rhombohedral Ca2Ni3Rh (space group R-3m, #166) by r2SCAN+rVV10, for its lowest face -> surface energy 1.48 J/m², work function 2.78 eV